First-principles data

| compound | space group | system | theory | remark | phonon frequency at 50% of cumulative κ_lat (grain size 100 nm) [cm⁻¹] | phonon frequency at 90% of cumulative κ_lat (grain size 100 nm) [cm⁻¹] |
|---|---|---|---|---|---|---|
| InAlO2 | R-3m | at 300 K | r²SCAN | These force constants put the top of the spectrum at 704 cm⁻¹, where frozen waves give 798, so the fit is doubtful | 166 | 394 |
| Ca₂BiMnO₆ | Cmc2₁, No. 36 | temperature: 300 K | r2SCAN+U | - | 49 | 373 |
| zinc aluminum selenide | I-4, No. 82 | temperature: 300 K | r²SCAN | - | 54 | 112 |
| Sc₂AlMoO₆ | R3, No. 146 | temperature: 300 K | r2SCAN+U | - | 113 | 250 |
| Sr₄OBr₆ | P6₃mc, No. 186 | temperature: 300 K | r2SCAN+rVV10 | - | 34 | 120 |
| antifluorite rubidium sulfide | Fm-3m, No. 225 | temperature: 300 K | r2SCAN+rVV10 | - | 47 | 78 |
| LaInTeO6 | P-31c | at 300 K | r²SCAN | - | 66 | 231 |
| PrBi₂O₄I | P4/mmm, No. 123 | temperature: 600 K | r²SCAN | - | 69 | 302 |
| holmium manganite | Pnma, No. 62 | temperature: 300 K | r2SCAN+U | - | 80 | 410 |
| Sr₂CrO₃Br | P4/nmm, No. 129 | temperature: 600 K | r2SCAN+U+rVV10 | - | 69 | 332 |
| NaY₃SiS₇ | P6₃, No. 173 | temperature: 600 K | r²SCAN | - | 53 | 153 |
| thorium oxysulfide | P4/nmm, No. 129 | temperature: 300 K | r²SCAN | - | 96 | 361 |
| Pd₃As₂S₈ | P-3m1, No. 164 | temperature: 300 K | r2SCAN+rVV10 | - | 36 | 143 |
| NASICON-type RbHf₂(PO₄)₃ | - | temperature: 300 K | r²SCAN | - | 67 | 209 |
| Ba₂FeScO₆ | Fm-3m, No. 225 | temperature: 600 K | r2SCAN+U | - | 86 | 287 |
| CdInPSe | R3m, No. 160 | temperature: 300 K | r2SCAN+rVV10 | - | 55 | 101 |
| Sr₃Mn₂O₆ | I4/mmm, No. 139 | temperature: 600 K | r2SCAN+U | - | 96 | 358 |
| AuSiF₆ | P-1, No. 2 | temperature: 300 K | r2SCAN+rVV10 | - | 51 | 449 |
| EuGa2Si2O8 | P-3 | at 600 K | r²SCAN | - | 55 | 273 |
| Ga₂CrS₄ | P-1, No. 2 | temperature: 300 K | r2SCAN+rVV10 | - | 84 | 134 |
| CaYO(BO₃) | Pnma, No. 62 | temperature: 600 K | r²SCAN | - | 91 | 296 |
| Ba₄InSbO₈ | Cmmm, No. 65 | temperature: 300 K | r²SCAN | - | 63 | 262 |
| molybdenum dioxide | R3m, No. 160 | temperature: 600 K | r2SCAN+U+rVV10 | - | 169 | 307 |
| scandium(III) telluride | R-3, No. 148 | temperature: 600 K | r2SCAN+rVV10 | - | 45 | 96 |
| AgCrO₂F₂ | P2₁/m, No. 11 | temperature: 300 K | r2SCAN+U | - | 69 | 470 |
| SmEr3S6 | P21/m | at 300 K | r²SCAN | - | 58 | 112 |
| Mg₂SnSiAs₄ | I-4, No. 82 | temperature: 300 K | r2SCAN+rVV10 | - | 58 | 132 |
| CeOs₄B₄ | P4₂/n, No. 86 | temperature: 600 K | r²SCAN | - | 86 | 174 |
| AgZn₃(CO₃)₄ | C2, No. 5 | temperature: 600 K | r²SCAN | - | 56 | 191 |
| AgMnSnS4 | Imma | at 600 K | r²SCAN | - | 41 | 210 |
| defect chalcopyrite manganese thiogallate | - | temperature: 300 K | r²SCAN | - | 60 | 101 |
| La2Cu2O5 | P42/m | at 300 K | r²SCAN | - | 71 | 304 |